First-principles data

2H-CuScO₂ / HSE06 / calculated band gap 3.7 eV [experimental value: CuScO2 (phase not stated): optical gap = 3.3 eV]
Al₂Si₅C₅N₂ (R3m) / DD-r²SCANH / calculated band gap 2.0 eV
CsCu (Pm3̄m), in the CsAu lattice / HSE06 / calculated band gap 0.0 eV
Cd₂Zr₃O₈ (C2/m), uniaxial strain ∥ [001]: -0.8% / HSE06 / calculated band gap 4.8 eV
Cu3Sn (P63/mmc), +2% biaxial strain in the (0001) plane / WC / calculated band gap 0.0 eV [experimental value: unstrained Cu3Sn (phase not stated): band gap = 0 eV (a metal, no gap)]
Sr11(CN2)2N6 (P42/mnm) / r²SCAN / calculated band gap 0.9 eV
Sc₂OBr₂ (C2/m) / HSE06 / calculated band gap 0.6 eV
BaSr2PdO5 (Immm) / r²SCAN / calculated band gap 0.0 eV
YMg2ZnSn2 (Pmc21) / r²SCAN / calculated band gap 0.0 eV
Sc₃Te₄ (Pbam) / r²SCAN+rVV10 / calculated band gap 0.0 eV
TaSnS₄ (C2/m), atomically thin sheet, 5-layer stack / HSE12 / calculated band gap 0.0 eV
Ba₂BeZrS₅ (Cmc2₁) / HSE06 / calculated band gap 1.8 eV
Ca2CrO3I (P4/nmm), on the lattice of Ca2CrO3Br / HSE12 / calculated band gap 4.3 eV
InGeS₃ (C2/m) / r²SCAN+D3(BJ) / calculated band gap 1.0 eV
VGaO₂, thin (112̄0)-oriented layer, ca. 8 Å thick, in the ordered crystal's own setting / HSE06 / calculated band gap 0.0 eV
Ga₃Al₂N₄P (Cm) / PBEsol / calculated band gap 0.3 eV
CsAgNpS₃ (Cmcm) / r²SCAN+rVV10 / calculated band gap 0.9 eV
InAl₄Sb₄P (Cm) / TPSSh / calculated band gap 1.3 eV
Ca2Rh (Pnma) / PBEsol / calculated band gap 0.0 eV
C12H36Cl12O6S6Tc3 (P-1), at 3 GPa / r²SCAN0 / calculated band gap 4.2 eV
C₂₀H₂₂N₂O₁₀S₂Zn (C2/m) / r²SCAN+rVV10 / calculated band gap 2.9 eV
Ag₂Pd₂SnSb (P4mm) / LDA / calculated band gap 0.0 eV
TlW(PO₄)₂ (P1̄) / HSE06 / calculated band gap 1.6 eV
InGaAlTe3 (Cm), +1.6% biaxial strain in the (001) plane / r²SCAN+D4 / calculated band gap 1.5 eV
Bi₂MgTiO₆ (R3) / HSE06 / calculated band gap 4.0 eV
ZrTe₂Br₅ (C2/m) / HSE06 / calculated band gap 1.4 eV
SnBi₂Te (P4/nmm) / HSE06 / calculated band gap 0.0 eV
ZrGeO₄ (R3̄m) / PBE0@PBE / calculated band gap 3.7 eV
MnFeIr₄Co₂ (Pmmm), superlattice with a 1 + 1 repeat / HISS / calculated band gap 0.0 eV
Sc₂SnGeSb₂Te₈ (Pm) / rev-vdW-DF2 / calculated band gap 0.4 eV
ZnCr₂F₁₂ (P1̄) / HSE06 / calculated band gap 2.8 eV
alpha-Ta₂C / GW (G0W0 from PBEsol) / calculated band gap 0.0 eV [experimental value: band gap = 0 eV (a metal, no gap)]